Calculated properties

[r2SCAN meta-GGA] AlLaF6 (R-3m, #166): principal component of the electric field gradient at the lanthanum site = 5.28 ×10²¹ V/m², quadrupole asymmetry parameter for lanthanum = 0.00, La quadrupolar coupling constant CQ (absolute value) = 26.3 MHz, maximum lanthanum nuclear quadrupole resonance (NQR) frequency = 5.64 MHz, principal component of the electric field gradient at the aluminum site = -0.43 ×10²¹ V/m², quadrupole asymmetry parameter for aluminum = 0.00
[r2SCAN meta-GGA] TcV5Si2 (P-4m2, #115): principal component of the electric field gradient at the technetium site = 11.6 ×10²¹ V/m², quadrupole asymmetry parameter for technetium = 0.00, Tc quadrupolar coupling constant CQ (absolute value) = 36.2 MHz, maximum technetium nuclear quadrupole resonance (NQR) frequency = 6.04 MHz, principal component of the electric field gradient at the silicon site = -0.52 ×10²¹ V/m², quadrupole asymmetry parameter for silicon = 0.35
[r2SCAN meta-GGA] Li8N2Te (I41md): principal component of the electric field gradient at the nitrogen site = -2.07 ×10²¹ V/m², quadrupole asymmetry parameter for nitrogen = 0.01, N quadrupolar coupling constant CQ (absolute value) = 1.03 MHz, maximum nitrogen nuclear quadrupole resonance (NQR) frequency = 0.771 MHz, principal component of the electric field gradient at the tellurium site = 1.23 ×10²¹ V/m², quadrupole asymmetry parameter for tellurium = 0.54
[r2SCAN+rVV10] C12H12O3S (P-1, #2): principal component of the electric field gradient at the sulfur site = -26.9 ×10²¹ V/m², quadrupole asymmetry parameter for sulfur = 0.63, S quadrupolar coupling constant CQ (absolute value) = 45.1 MHz, maximum sulfur nuclear quadrupole resonance (NQR) frequency = 24.0 MHz